Computed values

compound; space group; method; remark; v_t [km s⁻¹]; Debye velocity [km s⁻¹]; Debye temperature θ_D [K]; minimum lattice thermal conductivity [W m-1 K-1]
Sr2Au3Ga4Al; P-4m2; r²SCAN; metallic, and in good metals electrons carry most of the heat; 1.76; 1.98; 213; 0.52